Computed values

Crystal  Symmetry  Functional  Result
La2(CN2)3  C2/m  r²SCAN  unit cell volume (22 atoms) 330.0 Å³
monoclinic GdIn₂O₄  #12  r²SCAN  unit cell volume (28 atoms) 396.5 Å³